DFT results

compound, space group, experiment, method, result
LiSrPO4, P61, -, DFT-r2SCAN, electron DOS mass mde 0.57 m_e; CB effective density of states at room temperature 1.1e+19 cm^-3; energy separation to the next conduction band 0.02 eV; effective hole mass 28 m_e; hole density-of-states effective mass 24 m_e; 300 K effective density of valence-band states NV 3e+21 cm^-3
monoclinic Pd2Sr3O6, #15, -, DFT-r2SCAN, electron DOS mass mde 13 m_e; CB effective density of states at room temperature 1.2e+21 cm^-3; energy separation to the next conduction band 0.00 eV; effective hole mass 7.6 m_e; hole density-of-states effective mass 7.4 m_e; 300 K effective density of valence-band states NV 5e+20 cm^-3
rhombohedral MoBaCl6, #148, -, r²SCAN+U+rVV10, electron DOS mass mde 0.85 m_e; CB effective density of states at room temperature 2e+19 cm^-3; energy offset of the next same-spin conduction band 2.64 eV; energy distance to the bottom of the conduction band of opposite spin 1.31 eV; effective hole mass 2.7 m_e; hole density-of-states effective mass 4.1 m_e
trigonal Ru2NiSr3O9, #164, -, r²SCAN+U, electron DOS mass mde 11 m_e; CB effective density of states at room temperature 9e+20 cm^-3; energy offset of the next same-spin conduction band 0.01 eV; effective hole mass 3.8 m_e; hole density-of-states effective mass 14 m_e; 300 K effective density of valence-band states NV 1.3e+21 cm^-3
orthorhombic Zr3O3N2, #63, -, DFT-r2SCAN, electron DOS mass mde 1.6 m_e; CB effective density of states at room temperature 5.1e+19 cm^-3; energy separation to the next conduction band 0.00 eV; effective hole mass 1.1 m_e; hole density-of-states effective mass 2.8 m_e; 300 K effective density of valence-band states NV 1.2e+20 cm^-3
triclinic Na6P4O10·4H2O, #2, -, DFT-r2SCAN, electron DOS mass mde 8.1 m_e; CB effective density of states at room temperature 5.8e+20 cm^-3; energy separation to the next conduction band 0.53 eV; effective hole mass 6.4 m_e; hole density-of-states effective mass 10 m_e; 300 K effective density of valence-band states NV 8.1e+20 cm^-3
orthorhombic CuGd2TlS4, #63, -, DFT-r2SCAN, electron DOS mass mde 1.3 m_e; CB effective density of states at room temperature 3.7e+19 cm^-3; energy offset of the next same-spin conduction band 0.00 eV; effective hole mass 1.1 m_e; hole density-of-states effective mass 1.2 m_e; 300 K effective density of valence-band states NV 3.3e+19 cm^-3
monoclinic Bi2Se3, #11, Bi2Se3 (R-3m): hole mass = 0.12 m_e, r²SCAN+rVV10, electron DOS mass mde 0.41 m_e; CB effective density of states at room temperature 6.5e+18 cm^-3; energy separation to the next conduction band 0.36 eV; effective hole mass 0.77 m_e; hole density-of-states effective mass 2.2 m_e; 300 K effective density of valence-band states NV 8.1e+19 cm^-3
monoclinic PtF4, #13, -, r²SCAN+rVV10, electron DOS mass mde 11 m_e; CB effective density of states at room temperature 8.8e+20 cm^-3; energy separation to the next conduction band 0.31 eV; effective hole mass 5.6 m_e; hole density-of-states effective mass 8.0 m_e; 300 K effective density of valence-band states NV 5.7e+20 cm^-3
monoclinic Pm2NdNa3Te6, #12, -, r²SCAN+rVV10, electron DOS mass mde 1.1 m_e; CB effective density of states at room temperature 3e+19 cm^-3; energy separation to the next conduction band 0.29 eV; effective hole mass 0.61 m_e; hole density-of-states effective mass 1.1 m_e; 300 K effective density of valence-band states NV 3e+19 cm^-3
rhombohedral TlRb2AsF6, #146, -, DFT-r2SCAN, electron DOS mass mde 1.9 m_e; CB effective density of states at room temperature 6.4e+19 cm^-3; energy separation to the next conduction band 0.32 eV; effective hole mass 1.4 m_e; hole density-of-states effective mass 1.4 m_e; 300 K effective density of valence-band states NV 4.3e+19 cm^-3
CsSc2F7, Cmmm, -, DFT-r2SCAN, electron DOS mass mde 3.6 m_e; CB effective density of states at room temperature 1.7e+20 cm^-3; energy separation to the next conduction band 0.21 eV; effective hole mass 3.7 m_e; hole density-of-states effective mass 5.9 m_e; 300 K effective density of valence-band states NV 3.6e+20 cm^-3
orthorhombic NaZnSiO4H, #19, -, DFT-r2SCAN, electron DOS mass mde 0.45 m_e; CB effective density of states at room temperature 7.7e+18 cm^-3; energy separation to the next conduction band 1.88 eV; effective hole mass 3.2 m_e; hole density-of-states effective mass 4.1 m_e; 300 K effective density of valence-band states NV 2.1e+20 cm^-3
monoclinic C14H11NO, #4, -, r²SCAN+rVV10, electron DOS mass mde 4.7 m_e; CB effective density of states at room temperature 2.6e+20 cm^-3; energy separation to the next conduction band 0.22 eV; effective hole mass 3.2 m_e; hole density-of-states effective mass 5.3 m_e; 300 K effective density of valence-band states NV 3.1e+20 cm^-3
cubic CuCa2LiH6, #225, -, DFT-r2SCAN, electron DOS mass mde 1.3 m_e; CB effective density of states at room temperature 3.8e+19 cm^-3; energy separation to the next conduction band 0.62 eV; effective hole mass 0.20 m_e; hole density-of-states effective mass 0.43 m_e; 300 K effective density of valence-band states NV 7e+18 cm^-3
trigonal SnLa2Cl2, #164, -, r²SCAN+rVV10, electron DOS mass mde 1.2 m_e; CB effective density of states at room temperature 3.2e+19 cm^-3; energy separation to the next conduction band 1.10 eV; effective hole mass 1.0 m_e; hole density-of-states effective mass 3.5 m_e; 300 K effective density of valence-band states NV 1.6e+20 cm^-3
monoclinic C14H14BrNO4, #4, -, r²SCAN+rVV10, electron DOS mass mde 12 m_e; CB effective density of states at room temperature 1.1e+21 cm^-3; energy separation to the next conduction band 0.00 eV; hole density-of-states effective mass 22 m_e; 300 K effective density of valence-band states NV 2.6e+21 cm^-3; VB1–VB2 splitting 0.00 eV
monoclinic Sr2O5S, #12, -, DFT-r2SCAN, electron DOS mass mde 0.54 m_e; CB effective density of states at room temperature 9.9e+18 cm^-3; energy separation to the next conduction band 1.45 eV; effective hole mass 2.5 m_e; hole density-of-states effective mass 7.4 m_e; 300 K effective density of valence-band states NV 5.1e+20 cm^-3
monoclinic C15H15BF4N2, #4, -, r²SCAN+rVV10, electron DOS mass mde 7.2 m_e; CB effective density of states at room temperature 4.9e+20 cm^-3; energy separation to the next conduction band 0.00 eV; effective hole mass 5.5 m_e; hole density-of-states effective mass 5.1 m_e; 300 K effective density of valence-band states NV 2.9e+20 cm^-3
Rb6H4Se, Cmcm, -, r²SCAN+rVV10, electron DOS mass mde 1.3 m_e; CB effective density of states at room temperature 3.9e+19 cm^-3; energy separation to the next conduction band 0.00 eV; effective hole mass 2.3 m_e; hole density-of-states effective mass 6.1 m_e; 300 K effective density of valence-band states NV 3.8e+20 cm^-3
monoclinic Gd3K3P4S16, #15, -, r²SCAN+rVV10, electron DOS mass mde 7.6 m_e; CB effective density of states at room temperature 5.3e+20 cm^-3; energy offset of the next same-spin conduction band 0.00 eV; energy distance to the bottom of the conduction band of opposite spin 0.07 eV; effective hole mass 5.9 m_e; hole density-of-states effective mass 5.0 m_e
rhombohedral Ru3Ta2Ge2, #160, -, DFT-r2SCAN, electron DOS mass mde 0.73 m_e; CB effective density of states at room temperature 1.6e+19 cm^-3; energy separation to the next conduction band 0.70 eV; effective hole mass 0.53 m_e; hole density-of-states effective mass 1.3 m_e; 300 K effective density of valence-band states NV 3.7e+19 cm^-3
monoclinic CoCr3P4O16, #6, -, r²SCAN+U, electron DOS mass mde 9.3 m_e; CB effective density of states at room temperature 7.2e+20 cm^-3; energy offset of the next same-spin conduction band 0.01 eV; energy distance to the bottom of the conduction band of opposite spin 2.83 eV; effective hole mass 3.7 m_e; hole density-of-states effective mass 3.4 m_e
tetragonal Mg2Cs3H7, #139, -, DFT-r2SCAN, electron DOS mass mde 1.3 m_e; CB effective density of states at room temperature 3.7e+19 cm^-3; energy separation to the next conduction band 0.96 eV; effective hole mass 1.2 m_e; hole density-of-states effective mass 3.6 m_e; 300 K effective density of valence-band states NV 1.7e+20 cm^-3